DFT results

crystal	space group	system	functional	result
triclinic PuPS4	P-1, triclinic	-	r2SCAN+rVV10	exfoliation energy 14.7 meV/Å²; exfoliation energy 52 meV/atom; layer ionisation energy 5.85 eV; layer electron affinity 5.10 eV
trigonal PdTe2	P-3m1, trigonal	-	r2SCAN+rVV10	exfoliation energy 38.3 meV/Å²; exfoliation energy without the dispersion term 18.93 meV/Å²
hexagonal BaCu	P63/mmc, hexagonal	-	rev-vdW-DF2	exfoliation energy 34.99 meV/Å²
monoclinic CH3O3PSn	P21/c, monoclinic	-	r2SCAN+rVV10	exfoliation energy 12.7 meV/Å²; exfoliation energy 21 meV/atom; layer ionisation energy 5.82 eV; layer electron affinity 1.59 eV
trigonal Pb2Bi2Se5	P-3m1, trigonal	orbitals: Bi Pb Se	r2SCAN+rVV10	exfoliation energy 18.7 meV/Å²; share of Bi s at the top of a free layer's filled states 3 %; share of Bi p at the top of a free layer's filled states 8 %; share of Pb s at the top of a free layer's filled states 17 %; share of Pb p at the top of a free layer's filled states 4 %; share of Se s at the top of a free layer's filled states 3 %
trigonal GaSiAsSe	P3m1, trigonal	-	r2SCAN+rVV10	exfoliation energy 15.3 meV/Å²; exfoliation energy 46 meV/atom; exfoliation energy from a better stacking 16.2 meV/Å²; layer step in vacuum level 0.23 eV
monoclinic AgTaBr6	C2/m, monoclinic	-	r2SCAN+rVV10	exfoliation energy 14.7 meV/Å²; exfoliation energy 77 meV/atom; layer ionisation energy 6.41 eV; layer electron affinity 5.23 eV
trigonal AlSiS3	P-31m, trigonal	-	r2SCAN+rVV10	exfoliation energy 15.6 meV/Å²; exfoliation energy 48 meV/atom; exfoliation energy from a better stacking 18.1 meV/Å²; layer ionisation energy 6.38 eV